DFT results

CrMn2 in P6_3/mmc, no. 194; r2SCAN meta-GGA; energy above the ground-state hull 193 meV/atom; atomisation energy per atom 3.12 eV per atom; total DOS at the Fermi energy 0.59 per eV per atom; band-structure Sommerfeld coefficient γ_band 4.14 mJ/(mol K²); volumetric mass density 6.20 g cm⁻³
Ba2GaAsP in Pmmn; r²SCAN+rVV10; energy above the ground-state hull 94 meV/atom; atomisation energy per atom 3.87 eV per atom; total DOS at the Fermi energy 0.36 per eV per atom; band-structure Sommerfeld coefficient γ_band 4.25 mJ/(mol K²); volumetric mass density 4.94 g cm⁻³
MgZrCuAu in F-43m, no. 216; r2SCAN meta-GGA; energy above the ground-state hull 4 meV/atom; atomisation energy per atom 4.10 eV per atom; total DOS at the Fermi energy 0.41 per eV per atom; band-structure Sommerfeld coefficient γ_band 3.88 mJ/(mol K²); volumetric mass density 8.95 g cm⁻³; formation energy E_f calculated with spin–orbit coupling (SOC) -0.440 eV per atom
La2Mn2Fe15 in R-3m; r2SCAN meta-GGA; energy above the ground-state hull 112 meV/atom; atomisation energy per atom 4.33 eV per atom; total DOS at the Fermi energy 0.70 per eV per atom; band-structure Sommerfeld coefficient γ_band 31.3 mJ/(mol K²); volumetric mass density 7.34 g cm⁻³
Ca2HfZrSb4 in P2/m, no. 10; r²SCAN+rVV10; energy above the ground-state hull 0.0 meV/atom; atomisation energy per atom 4.49 eV per atom; total DOS at the Fermi energy 0.19 per eV per atom; band-structure Sommerfeld coefficient γ_band 3.60 mJ/(mol K²); volumetric mass density 6.26 g cm⁻³; formation energy E_f calculated with spin–orbit coupling (SOC) -0.956 eV per atom
NiZnGa4 in I4/mcm, no. 140; r2SCAN meta-GGA; energy above the ground-state hull 34 meV/atom; atomisation energy per atom 3.07 eV per atom; total DOS at the Fermi energy 0.32 per eV per atom; band-structure Sommerfeld coefficient γ_band 4.56 mJ/(mol K²); volumetric mass density 7.31 g cm⁻³
AgMn2I6 in P-31m; r²SCAN+U+rVV10; energy above the ground-state hull 66 meV/atom; total DOS at the Fermi energy 0.53 per eV per atom; band-structure Sommerfeld coefficient γ_band 11.25 mJ/(mol K²); volumetric mass density 5.50 g cm⁻³; formation energy E_f calculated with spin–orbit coupling (SOC) -0.552 eV per atom
WFe2P12 in Pbcn; r2SCAN meta-GGA; energy above the ground-state hull 0.0 meV/atom; atomisation energy per atom 4.20 eV per atom; total DOS at the Fermi energy 0.04 per eV per atom; band-structure Sommerfeld coefficient γ_band 1.3 mJ/(mol K²); volumetric mass density 5.13 g cm⁻³; formation energy E_f calculated with spin–orbit coupling (SOC) -0.335 eV per atom
HfTiCu in P4/nmm, no. 129; r2SCAN meta-GGA; energy above the ground-state hull 11 meV/atom; atomisation energy per atom 5.10 eV per atom; total DOS at the Fermi energy 0.47 per eV per atom; band-structure Sommerfeld coefficient γ_band 3.36 mJ/(mol K²); volumetric mass density 9.54 g cm⁻³; formation energy E_f calculated with spin–orbit coupling (SOC) -0.125 eV per atom
PtAg4Au7 in P-1, no. 2; r2SCAN meta-GGA; energy above the ground-state hull 12 meV/atom; atomisation energy per atom 3.48 eV per atom; total DOS at the Fermi energy 0.24 per eV per atom; band-structure Sommerfeld coefficient γ_band 6.8 mJ/(mol K²); volumetric mass density 16.15 g cm⁻³; formation energy E_f calculated with spin–orbit coupling (SOC) -0.051 eV per atom
TaAgZn2 in P4/mmm, no. 123; r2SCAN meta-GGA; energy above the ground-state hull 80 meV/atom; atomisation energy per atom 3.48 eV per atom; total DOS at the Fermi energy 0.32 per eV per atom; band-structure Sommerfeld coefficient γ_band 3.00 mJ/(mol K²); volumetric mass density 11.15 g cm⁻³; formation energy E_f calculated with spin–orbit coupling (SOC) -0.039 eV per atom
SrAu4Ge3 in P4/mmm, no. 123; r2SCAN meta-GGA; energy above the ground-state hull 64 meV/atom; atomisation energy per atom 3.68 eV per atom; total DOS at the Fermi energy 0.34 per eV per atom; band-structure Sommerfeld coefficient γ_band 6.40 mJ/(mol K²); volumetric mass density 10.93 g cm⁻³; formation energy E_f calculated with spin–orbit coupling (SOC) -0.295 eV per atom
Tl2Nb3TeS6 in P-62m; r2SCAN meta-GGA; energy above the ground-state hull 53 meV/atom; atomisation energy per atom 4.63 eV per atom; total DOS at the Fermi energy 0.41 per eV per atom; band-structure Sommerfeld coefficient γ_band 11.5 mJ/(mol K²); volumetric mass density 6.18 g cm⁻³; formation energy E_f calculated with spin–orbit coupling (SOC) -0.992 eV per atom
ScIr2Al2 in P4/mbm, no. 127; r2SCAN meta-GGA; energy above the ground-state hull 113 meV/atom; atomisation energy per atom 6.03 eV per atom; total DOS at the Fermi energy 0.44 per eV per atom; band-structure Sommerfeld coefficient γ_band 5.15 mJ/(mol K²); volumetric mass density 10.49 g cm⁻³; formation energy E_f calculated with spin–orbit coupling (SOC) -0.919 eV per atom
LaPd4Si2 in P4_2/mnm, no. 136; r2SCAN meta-GGA; energy above the ground-state hull 49 meV/atom; atomisation energy per atom 5.06 eV per atom; total DOS at the Fermi energy 0.50 per eV per atom; band-structure Sommerfeld coefficient γ_band 8.26 mJ/(mol K²); volumetric mass density 8.65 g cm⁻³
CuPdPt2O6 in Cmmm, no. 65; r2SCAN meta-GGA; energy above the ground-state hull 4 meV/atom; atomisation energy per atom 4.30 eV per atom; total DOS at the Fermi energy 0.19 per eV per atom; band-structure Sommerfeld coefficient γ_band 4.4 mJ/(mol K²); volumetric mass density 9.81 g cm⁻³; formation energy E_f calculated with spin–orbit coupling (SOC) -0.670 eV per atom
Ba2CaBiO5 in Cmc2_1, no. 36; r2SCAN meta-GGA; energy above the ground-state hull 113 meV/atom; atomisation energy per atom 4.86 eV per atom; total DOS at the Fermi energy 0.10 per eV per atom; band-structure Sommerfeld coefficient γ_band 2.16 mJ/(mol K²); volumetric mass density 6.38 g cm⁻³; formation energy E_f calculated with spin–orbit coupling (SOC) -2.295 eV per atom
Y12Fe6Sb in Im-3, no. 204; r2SCAN meta-GGA; energy above the ground-state hull 107 meV/atom; atomisation energy per atom 4.28 eV per atom; total DOS at the Fermi energy 0.90 per eV per atom; band-structure Sommerfeld coefficient γ_band 40.3 mJ/(mol K²); volumetric mass density 5.32 g cm⁻³; formation energy E_f calculated with spin–orbit coupling (SOC) -0.067 eV per atom
Ce5YN6 in C2/m, no. 12; r2SCAN meta-GGA; energy above the ground-state hull 12 meV/atom; atomisation energy per atom 6.12 eV per atom; total DOS at the Fermi energy 0.87 per eV per atom; band-structure Sommerfeld coefficient γ_band 24.7 mJ/(mol K²); volumetric mass density 7.52 g cm⁻³
Nb12Pt3In in Pmmm, no. 47; r2SCAN meta-GGA; energy above the ground-state hull 14 meV/atom; atomisation energy per atom 6.40 eV per atom; total DOS at the Fermi energy 1.17 per eV per atom; band-structure Sommerfeld coefficient γ_band 44.0 mJ/(mol K²); volumetric mass density 10.69 g cm⁻³; formation energy E_f calculated with spin–orbit coupling (SOC) -0.368 eV per atom
HoTl3 in Pm-3m; r2SCAN meta-GGA (remark: 4f levels left out); energy above the ground-state hull 0.0 meV/atom; total DOS at the Fermi energy 0.47 per eV per atom; band-structure Sommerfeld coefficient γ_band 4.40 mJ/(mol K²); volumetric mass density 12.37 g cm⁻³; formation energy E_f calculated with spin–orbit coupling (SOC) -0.309 eV per atom
Ag3ReCl8 in C222; r²SCAN+rVV10; energy above the ground-state hull 22 meV/atom; atomisation energy per atom 3.09 eV per atom; total DOS at the Fermi energy 0.36 per eV per atom; band-structure Sommerfeld coefficient γ_band 10.3 mJ/(mol K²); volumetric mass density 4.46 g cm⁻³; formation energy E_f calculated with spin–orbit coupling (SOC) -0.747 eV per atom
cubic antiperovskite Mn3InN; r2SCAN meta-GGA; energy above the ground-state hull 0.0 meV/atom; atomisation energy per atom 3.71 eV per atom; total DOS at the Fermi energy 0.52 per eV per atom; band-structure Sommerfeld coefficient γ_band 6.15 mJ/(mol K²); volumetric mass density 7.09 g cm⁻³
AcUPu2O8 in Pmmm; r2SCAN meta-GGA; energy above the ground-state hull 59 meV/atom; atomisation energy per atom 6.78 eV per atom; total DOS at the Fermi energy 0.40 per eV per atom; band-structure Sommerfeld coefficient γ_band 11.2 mJ/(mol K²); volumetric mass density 10.72 g cm⁻³; formation energy E_f calculated with spin–orbit coupling (SOC) -3.627 eV per atom
Sc4Ag3Sn in P4/mmm, no. 123; r2SCAN meta-GGA; energy above the ground-state hull 45 meV/atom; atomisation energy per atom 3.89 eV per atom; total DOS at the Fermi energy 0.76 per eV per atom; band-structure Sommerfeld coefficient γ_band 14.24 mJ/(mol K²); volumetric mass density 6.26 g cm⁻³; formation energy E_f calculated with spin–orbit coupling (SOC) -0.392 eV per atom
Co2RhPt3 in Cmmm, no. 65; r2SCAN meta-GGA; energy above the ground-state hull 11 meV/atom; atomisation energy per atom 5.43 eV per atom; total DOS at the Fermi energy 0.67 per eV per atom; band-structure Sommerfeld coefficient γ_band 9.48 mJ/(mol K²); volumetric mass density 16.12 g cm⁻³; formation energy E_f calculated with spin–orbit coupling (SOC) -0.102 eV per atom
Tl2Ba3SrCu2HgO10 in I4mm, no. 107; r2SCAN meta-GGA; energy above the ground-state hull 9 meV/atom; atomisation energy per atom 4.27 eV per atom; total DOS at the Fermi energy 0.06 per eV per atom; band-structure Sommerfeld coefficient γ_band 2.9 mJ/(mol K²); volumetric mass density 7.38 g cm⁻³; formation energy E_f calculated with spin–orbit coupling (SOC) -1.697 eV per atom
Hf5TiN5 in C2/m, no. 12; r2SCAN meta-GGA; energy above the ground-state hull 71 meV/atom; atomisation energy per atom 7.22 eV per atom; total DOS at the Fermi energy 0.34 per eV per atom; band-structure Sommerfeld coefficient γ_band 8.9 mJ/(mol K²); volumetric mass density 12.45 g cm⁻³; formation energy E_f calculated with spin–orbit coupling (SOC) -1.720 eV per atom
Y3Ni3Al in Cmcm; r2SCAN meta-GGA; energy above the ground-state hull 8 meV/atom; atomisation energy per atom 4.74 eV per atom; total DOS at the Fermi energy 0.76 per eV per atom; band-structure Sommerfeld coefficient γ_band 12.53 mJ/(mol K²); volumetric mass density 5.82 g cm⁻³
Co5Ga in C2/m, no. 12; r2SCAN meta-GGA; energy above the ground-state hull 41 meV/atom; atomisation energy per atom 4.43 eV per atom; total DOS at the Fermi energy 0.71 per eV per atom; band-structure Sommerfeld coefficient γ_band 10.08 mJ/(mol K²); volumetric mass density 8.93 g cm⁻³
Sc2Ti4Ga3N3 in C2/c, no. 15; r2SCAN meta-GGA; energy above the ground-state hull 0.0 meV/atom; atomisation energy per atom 5.50 eV per atom; total DOS at the Fermi energy 0.37 per eV per atom; band-structure Sommerfeld coefficient γ_band 10.4 mJ/(mol K²); volumetric mass density 5.39 g cm⁻³
Ca2Pd6Ge in R-3m, no. 166; r2SCAN meta-GGA; energy above the ground-state hull 0.0 meV/atom; atomisation energy per atom 4.33 eV per atom; total DOS at the Fermi energy 0.22 per eV per atom; band-structure Sommerfeld coefficient γ_band 4.68 mJ/(mol K²); volumetric mass density 8.13 g cm⁻³